formula, space group, case, observed, theory, calculated band gap [eV]
rock-salt lead selenide, "Fm-3m, #225", -, "band gap 0.27 eV (cubic, 300 K)", PBE, 0.43
NbMo2CrN4, "P2/m, #10", +2.25% uniaxial strain along [100], -, PBEsol, 0.00